Calculated properties

Pb7Cr8PoO32 in P1 | DFT-r2SCAN (remark: the magnetic order is undecided) | net moment per formula unit: 2.00 μB
orthorhombic MoGaAl in Amm2 | r²SCAN+rVV10 | total magnetic moment: 0.00 μB/formula unit